Calculated properties

When D022 Al3Ta in I4/mmm, No. 139 is calculated with GGA-PBE, the volume of the conventional unit cell is 127.8 Å³ and the number of formula units Z is 2.

We ran PET-OMat-S (machine-learned potential) on NiPd2Fe8Mn in Pmm2, No. 25 and found that its unit cell volume is 147.1 Å³, its number of atoms in the cell is 12 and its volume per atom is 12.26 Å³.

When NaInF4 in R-3m is calculated with SevenNet-0 (machine-learned potential), the unit-cell volume (hexagonal axes) is 240.9 Å³ and the number of atoms in the cell is 18.

When GaTm3C in Pm-3m, No. 221 is calculated with r²SCAN, the volume of the conventional unit cell is 106.8 Å³, the number of atoms in the cell is 5 and the volume per atom is 21.36 Å³.

When Ba8Mn2O9 in P-3m1 is calculated with r²SCAN, the conventional cell volume is 402.2 Å³ and the number of atoms in the cell is 19.

When Hf2ZrS5Se in Cm is calculated with BEEF-vdW, the volume of the unit cell is 448.6 Å³ and the number of atoms in the cell is 18.

When rocksalt VN in Fm-3m, No. 225 is calculated with PBE+D3, the conventional cell volume (8 atoms) is 67.84 Å³.

When Hf3SnO8 in P3m1, No. 156 is calculated with GGA-PBEsol, the conventional cell volume (Z = 1) is 354.4 Å³ and the volume per atom is 29.54 Å³.

We ran r²SCAN on K3NaCl4 in P4/mbm and found that its unit cell volume is 470.4 Å³ and its number of atoms in the cell is 16.

When WPtCd in P4/nmm is calculated with GGA-PBEsol, the cell volume is 99.38 Å³ and the number of formula units Z is 2.

We ran r2SCAN+D3(BJ)-ATM+SOC on Y2ZrCu6 in P6/mmm and found that its unit cell volume is 152.1 Å³, its number of atoms in the cell is 9 and its volume per atom is 16.90 Å³.

We ran r²SCAN on Rh6MoV in P-6m2, No. 187 and found that its conventional cell volume (Z = 1) is 109.8 Å³ and its volume per atom is 13.72 Å³.

When Sn5Na3 in I4/mmm, No. 139 is calculated with r²SCAN, the cell volume V is 413.9 Å³, the number of atoms in the cell is 16 and the volume per atom is 25.87 Å³.

We ran PET-OMAD-S+D3(BJ) (machine-learned potential) on 1T-HfS2 in P-3m1, No. 164 and found that its volume of the unit cell (3 atoms) is 60.76 Å³.

We ran r2SCAN+rVV10 on AgRbCl2 in Cmcm, No. 63 and found that its cell volume is 456.8 Å³, its number of atoms in the cell is 16 and its volume per atom is 28.55 Å³.

We ran r2SCAN+rVV10 on SrCaNb2O6 in I-42m and found that its unit cell volume is 252.7 Å³, its number of formula units Z is 2 and its volume per atom is 12.64 Å³.

We ran r2SCAN+D4 on Zn6S4SeTe in P3m1 and found that its volume of the conventional unit cell is 254.9 Å³, its number of atoms in the cell is 12 and its volume per atom is 21.24 Å³.

We ran r²SCAN on In6B in P1 and found that its conventional cell volume is 1984 Å³ and its number of formula units Z is 11.

We ran r2SCANh on CrTlF3 in I4/mcm, No. 140 and found that its unit-cell volume (20 atoms) is 306.8 Å³.

When Al3PdRu2 in P4/mmm, No. 123 is calculated with r²SCAN, the cell volume (Z = 1) is 81.24 Å³.

When Ag2Li in P2/m, No. 10 is calculated with SevenNet-l3i5 (machine-learned potential), the volume of the unit cell is 100.7 Å³ and the number of atoms in the cell is 6.

When Nb3TaN4 in P-6, No. 174 is calculated with r²SCAN, the volume of the conventional unit cell is 274.3 Å³ and the number of formula units Z is 3.

When Cd2SSe in C2/m is calculated with WC, the unit cell volume is 334.7 Å³, the number of formula units Z is 4 and the volume per atom is 20.92 Å³.

We ran BLYP on Sn2Pd2TaSc in R3m, No. 160 and found that its unit-cell volume (hexagonal axes, 18 atoms) is 395.4 Å³ and its volume per atom is 21.97 Å³.